Simulation summary

orthorhombic La₂Te₃ (space group #70)
functional: r2SCAN+rVV10
magnetic moment: 0.00 μB per formula unit

trigonal Sc₂C (space group #164)
functional: DFT-LDA
magnetic moment: 0.00 μB/formula unit

cubic Rh₂W₃SiC (space group #227)
functional: DFT (r2SCAN)
total spin moment: 0.00 μB/formula unit

tetragonal Ag₃Po₂ (space group #113)
functional: DFT (r2SCAN)
magnetic moment per formula unit: 0.00 μB

orthorhombic BaGeOS₂ (space group #19)
functional: DFT (PBE)
magnetic moment per formula unit: 0.00 μB

tetragonal RuO₂ (space group #136)
functional: DFT (r2SCAN)
magnetic moment: 0.00 μB/formula unit

monoclinic AgCuC (space group #10)
functional: DFT (r2SCAN)
net moment per formula unit: 0.00 μB

orthopyroxene MnGeO₃
functional: HSE06+D3
remark: D3 may have made this false; in its own antiferromagnetic order
magnetic moment per formula unit: 0.00 μB

tetragonal ZnHg₃S₄ (space group #121)
functional: r2SCAN+rVV10
magnetic moment per formula unit: 0.00 μB

Ba16LaCu7NbTe7O48 (space group Cmmm)
functional: r2SCAN+U
remark: the magnetic order is undecided
net moment: 1.00 μB/formula unit

tetragonal Y₂Si (space group #129)
functional: DFT (r2SCAN)
magnetic moment per formula unit: 0.00 μB

triclinic Fe₁₅Ge₈O₃₆ (space group #2)
functional: r2SCAN+U
magnetic moment per formula unit: 0.00 μB